APP-II (NH<sub>4</sub>PO<sub>3</sub>)
functional: r2SCAN+rVV10
nearest neighbours (N–H): 1.03 Å
nearest neighbours (P–O): 1.49 Å

Ac1 Ag4 Cd2 (I4/mmm)
functional: r2SCAN meta-GGA
nearest neighbours (Ag–Ag): 2.79 Å
nearest neighbours (Cd–Cd): 2.83 Å
nearest neighbours (Ac–Ag): 3.20 Å

KGdGeS4 (P21)
functional: r2SCAN+rVV10
nearest neighbours (Ge–S): 2.18 Å
nearest neighbours (Gd–S): 2.81 Å
nearest neighbours (K–S): 3.17 Å

Cr2 Cu2 O7 (Fdd2)
functional: r2SCAN+U
nearest neighbours (Cr–O): 1.65 Å
nearest neighbours (Cu–O): 1.91 Å

Ag2 Ge1 In2 Se6 (Cc)
functional: r2SCAN+rVV10
nearest neighbours (Ge–Se): 2.33 Å
nearest neighbours (In–Se): 2.62 Å
nearest neighbours (Ag–Se): 2.65 Å

H5 Na1 Rb4 (R-3m)
functional: r2SCAN meta-GGA
nearest neighbours (Na–H): 2.68 Å
nearest neighbours (Rb–H): 2.94 Å

Ag1 Cu1 Zn2 (P4/mmm)
functional: r2SCAN meta-GGA
nearest neighbours (Cu–Zn): 2.52 Å
nearest neighbours (Ag–Zn): 2.75 Å

Ni3 V1 Zn2 (P4/mmm)
functional: r2SCAN meta-GGA
nearest neighbours (Ni–Zn): 2.50 Å
nearest neighbours (V–Ni): 2.53 Å

Fe2 Ga1 (P-62m)
functional: r2SCAN meta-GGA
nearest neighbours (Fe–Ga): 2.48 Å
nearest neighbours (Fe–Fe): 2.55 Å

Ca2 In3 Mg1 Rh2 (Cm)
functional: r2SCAN meta-GGA
nearest neighbours (Mg–Rh): 2.73 Å
nearest neighbours (Rh–In): 2.73 Å
nearest neighbours (Ca–Rh): 2.93 Å

LiInNpBr6 (P-31c)
functional: r2SCAN+U
nearest neighbours (Li–Br): 2.77 Å
nearest neighbours (Np–Br): 2.78 Å
nearest neighbours (In–Br): 3.26 Å

H2 Mg1 (Pbca)
functional: r2SCAN meta-GGA
nearest neighbours (Mg–H): 1.90 Å